Calculated properties

| Crystal | Symmetry | Method | Remark | Result |
|---|---|---|---|---|
| SrP3 | C2/m, No. 12 | DFT (r2SCAN) | - | elastic constant C46 12.6 GPa |
| Rh6Zn5Sn | Cmmm | DFT (r2SCAN) | - | elastic constant C44 108 GPa; elastic constant C55 109 GPa; elastic constant C66 59.8 GPa |
| tin antimonide | I4mm, No. 107 | r2SCAN+rVV10 | - | elastic constant C11 119 GPa; elastic constant C12 51.2 GPa; elastic constant C13 19.3 GPa; elastic constant C33 64.2 GPa; elastic constant C44 16.0 GPa; elastic constant C66 57.7 GPa |
| MgAg4In | C2/m, No. 12 | DFT (r2SCAN) | - | elastic constant C44 43.8 GPa; elastic constant C55 4.6 GPa; elastic constant C66 44.3 GPa; elastic constant C15 11.4 GPa; elastic constant C25 -8.7 GPa; elastic constant C35 -4.2 GPa |
| ZrFeNiSi2 | I-4m2, No. 119 | DFT (r2SCAN) | - | elastic constant C11 268 GPa; elastic constant C12 99.4 GPa; elastic constant C13 119 GPa; elastic constant C33 296 GPa; elastic constant C44 110 GPa; elastic constant C66 114 GPa |
| BaVO2(PO4) | P21/c, No. 14 | DFT (r2SCAN) | - | elastic constant C44 42.0 GPa; elastic constant C55 37.9 GPa; elastic constant C66 29.5 GPa; elastic constant C15 8.3 GPa; elastic constant C25 -0.7 GPa; elastic constant C35 3.3 GPa |
| PdPt2AgB | P4/mmm, No. 123 | DFT (r2SCAN) | - | elastic constant C11 359 GPa; elastic constant C12 124 GPa; elastic constant C13 114 GPa; elastic constant C33 277 GPa; elastic constant C44 25.1 GPa; elastic constant C66 42.9 GPa |
| NbVS4 | Cmm2, No. 35 | r2SCAN+rVV10 | elastically unstable | elastic constant C11 181 GPa; elastic constant C12 10.4 GPa; elastic constant C13 55.3 GPa; elastic constant C22 42.9 GPa; elastic constant C23 4.6 GPa; elastic constant C33 175 GPa |
| HfZrRhCu | Amm2, No. 38 | DFT (r2SCAN) | - | elastic constant C44 2.3 GPa; elastic constant C55 74.0 GPa; elastic constant C66 77.1 GPa |
| cesium tetrathioantimonate | Pnma, No. 62 | r2SCAN+rVV10 | - | elastic constant C44 6.9 GPa; elastic constant C55 6.7 GPa; elastic constant C66 8.8 GPa |
| Cs3BS3 | P21/c | r2SCAN+rVV10 | - | elastic constant C11 19.2 GPa; elastic constant C12 13.8 GPa; elastic constant C13 11.5 GPa; elastic constant C22 35.4 GPa; elastic constant C23 12.3 GPa; elastic constant C33 39.3 GPa |
| C4H3N2O3PZn | P21/c, No. 14 | r2SCAN+rVV10 | - | elastic constant C46 1.8 GPa |